First-principles data

compound; space group; theory; result
Ni2Zn5; P4/mbm; r2SCAN; "mean Bader charge (Ni) -0.32 e; mean Bader charge (Zn) 0.13 e"
Pd3Ba8As; R-3m, rhombohedral; r2SCAN+rVV10; "mean Bader charge (Ba) 0.86 e; mean Bader charge (Pd) -1.63 e; mean Bader charge (As) -1.87 e"
NH4La(SO4)2; P21/m; r2SCAN; "mean Bader charge (N) -1.14 e; mean Bader charge (H) 0.51 e; mean Bader charge (La) 2.37 e; mean Bader charge (S) 4.10 e; mean Bader charge (O) -1.43 e"
Ni2W4C; Fd-3m, cubic; r2SCAN; "mean Bader charge (W) 0.71 e; mean Bader charge (Ni) -0.51 e; mean Bader charge (C) -1.82 e"